Computed values

Within DFT (PBEsol), Ta<sub>2</sub>W (#139) is found to have a lowest zone-center optical phonon frequency (negative if imaginary) of 149.5 cm⁻¹, a linear CTE α<sub>avg</sub> (300 K) of 5.644 ppm/°C, a Grüneisen parameter at room temperature of 1.685, a constant-pressure heat capacity (Cp) at room temperature of 74.46 J/(mol K) and an entropy at 298.15 K of 109.89 J/(mol K).
Within r2SCAN meta-GGA, CaB<sub>2</sub>GeO<sub>6</sub> (#148) is found to have a lowest zone-center optical phonon frequency (negative if imaginary) of 189.7 cm⁻¹, a linear CTE α<sub>avg</sub> (300 K) of 5.499 ppm/°C, a Grüneisen parameter at room temperature of 0.878, a constant-pressure heat capacity (Cp) at room temperature of 153.1 J/(mol K) and an entropy at 298.15 K of 130.8 J/(mol K).
Zr2InN (R-3m) was studied in DFT (PBEsol), where its lowest zone-center optical phonon frequency (negative if imaginary) equals 90.03 cm⁻¹, its linear CTE α<sub>avg</sub> (300 K) equals 8.160 ppm/°C, its Grüneisen parameter at room temperature equals 1.622, its constant-pressure heat capacity (Cp) at room temperature equals 89.20 J/(mol K) and its entropy at 298.15 K equals 111.28 J/(mol K).
Within r2SCAN meta-GGA, RuPtP (#216) is found to have a lowest zone-center optical phonon frequency (negative if imaginary) of 215.1 cm⁻¹, a linear CTE α<sub>avg</sub> (300 K) of 7.936 ppm/°C, a Grüneisen parameter at room temperature of 2.308, a constant-pressure heat capacity (Cp) at room temperature of 69.63 J/(mol K) and an entropy at 298.15 K of 87.03 J/(mol K).